DFT results

CrTi2NbN4 (Cm), spiral magnetic structure, 120° turn angle; r²SCAN; net magnetic moment μ: 0.00 μ_B/atom
Cs2UCl5F (Cm); r²SCAN+U; heat of formation: -2.50 eV atom⁻¹